First-principles data

Compound; Space group; Method; Remark; Result
cubic BeCu₃O₄; P4̄3m; r²SCAN; -; conventional cell volume (Z = 1) 78.72 Å³
Co7Ni; Pmm2; MEAM (force field); -; "conventional cell volume 88.30 Å³; number of atoms in the cell 8"
Mn4AlGeC2; P-6m2; r2SCAN+rVV10; -; conventional cell volume (8 atoms) 88.64 Å³
tetragonal Sr₂ZrNbO₆; P4/mmm; PET-OMat-S (machine-learned potential); -; "conventional cell volume 141.3 Å³; number of formula units Z 1"
Ca2Cu7Al; P-4m2; r²SCAN; -; "conventional cell volume 163.8 Å³; number of atoms in the cell 10"
hexagonal Ca₂Mg₆Y; P6/mmm; GGA-PBEsol; -; "conventional cell volume 244.2 Å³; number of formula units Z 1; volume per atom 27.13 Å³"
rhombohedral Pd₅Sn; R32; GGA-PBEsol; -; conventional cell volume (hexagonal axes, Z = 3) 275.1 Å³
monoclinic Ba₂BiTaO₆; C2/m; GGA-PBEsol; -; "conventional cell volume 310.4 Å³; number of atoms in the cell 20; volume per atom 15.52 Å³"
monoclinic Co₂Fe₅Ni₅; C2/m; r²SCAN; -; "conventional cell volume 267.8 Å³; number of atoms in the cell 24"
tetragonal Cu₄TiS₄; I4̄2m; r2SCAN+rVV10; -; "conventional cell volume 305.1 Å³; number of formula units Z 2"
TaPd2Al; P63/mmc; PET-OMAD-S (machine-learned potential); -; conventional cell volume (8 atoms) 126.0 Å³
orthorhombic NiAsTe; Immm; PET-OMat-S (machine-learned potential); doubtful: it relaxed to a cell whose proportions differ from the given one's by over 8%; "conventional cell volume 231.1 Å³; number of formula units Z 4; volume per atom 19.26 Å³"